MgPt3Zn2 (space group Cmmm)
functional: r²SCAN
interband ε2 (0.5 eV): 25
interband ε2 (0.75 eV): 20
interband ε2 (1 eV): 13
interband ε2 (1.25 eV): 14
interband ε2 (1.5 eV): 17
interband ε2 (2 eV): 15

Y3Mg2RhPt2Zn (space group Amm2)
functional: r²SCAN
interband ε2 (3 eV): 12
interband ε2 (5 eV): 6.2

Y2Ag2Si3 (space group Cmcm)
functional: r²SCAN
interband ε2 (3 eV): 15
interband ε2 (5 eV): 8.6

SrScZn2Ga2 (space group P-3m1)
functional: r²SCAN
interband ε2 (3 eV): 13
interband ε2 (5 eV): 6.4

La3Al4Si4 (space group Immm)
functional: r²SCAN
interband ε2 (3 eV): 14
interband ε2 (5 eV): 7.8

Hf2Ni9As (space group P4/mmm)
functional: r²SCAN
interband ε2 (0.5 eV): 20
interband ε2 (0.75 eV): 41
interband ε2 (1 eV): 40
interband ε2 (1.25 eV): 43
interband ε2 (1.5 eV): 43
interband ε2 (2 eV): 29

LaCuSbO (space group P4/nmm)
functional: r²SCAN
interband ε2 (0.5 eV): 6.8
interband ε2 (0.75 eV): 9.8
interband ε2 (1 eV): 10
interband ε2 (1.25 eV): 5.1
interband ε2 (1.5 eV): 3.1
interband ε2 (2 eV): 1.8

BaNiGe3 (space group Cmcm)
functional: r²SCAN
interband ε2 (0.5 eV): 64
interband ε2 (0.75 eV): 44
interband ε2 (1 eV): 33
interband ε2 (1.25 eV): 30
interband ε2 (1.5 eV): 25
interband ε2 (2 eV): 17